- Rb2ZrTe3 (space group Cmcm): DFT-PBE cell volume 1046 Å³, number of atoms in the cell 24
- Cu2HgSnSe3Te (space group Cm): SevenNet-0 (machine-learned potential) unit cell volume (Z = 2) 431.3 Å³